B$_2$BaKO$_6$Y [R3m, rhombohedral]; r2SCAN shifted to the HSE06 gap; direct absorption onset at α = 1 μm⁻¹ 6.90 eV; calculated E$_{onset}$ − E$_g$ 1.11 eV; direct absorption onset at α = 10 μm⁻¹ 7.40 eV; α$_{dir}$(589 nm) 0.00 per μm; ideal solar conversion efficiency of a 0.5 micron thick PV cell without phonon-assisted absorption 0.0 %
In$_3$Te$_4$ [R$\bar{3}$m, rhombohedral]; r2SCAN+D3(BJ); average volume per atom 31.0 Å³ per atom